DFT results

r2SCAN+rVV10 predicts that K₃CeTh₂Se₆ [C2/m, monoclinic] has an energy above the convex hull of 45 meV per atom, a cohesive energy per atom of 4.86 eV/atom, a total DOS at the Fermi energy of 0.73 per eV per atom, a γ_band of 20.8 mJ/(mol K²), a density of 5.49 g/cm3 and a heat of formation with spin-orbit effects included of -1.852 eV/atom.